Computed values

Sc3Y3C2 (space group C2) by PBEsol (remark: doubtful: it relaxed to a cell whose proportions differ from the given one's by over 8%) → volume of the unit cell (Z = 2) 346.0 Å³, volume per atom 21.62 Å³
Ti3Sb (space group Pm-3m) by rev-vdW-DF2 → volume of the unit cell 70.23 Å³, number of atoms in the cell 4
ordered HfTe0.5Se0.5 (space group P4mm) by r²SCAN+rVV10 → volume of the unit cell (4 atoms) 87.08 Å³
ordered Ge0.5Si0.5O2 (space group Pc) by PET-OMAD-S (machine-learned potential) → volume of the unit cell 181.6 Å³, number of atoms in the cell 12
Sc2O2Se (space group I4/mmm) by PBE → volume of the unit cell 149.9 Å³, number of atoms in the cell 10
nickel ultraphosphate (space group P2_1/c) by r²SCAN+U → volume of the unit cell (64 atoms) 817.9 Å³
V2MgO4 (space group I-4) by r²SCAN+U → volume of the unit cell 195.3 Å³, number of atoms in the cell 14, volume per atom 13.95 Å³
Al6OsFe2Ti2Hf (space group Cm) by PBEsol → volume of the unit cell 335.6 Å³, number of formula units Z 2, volume per atom 13.98 Å³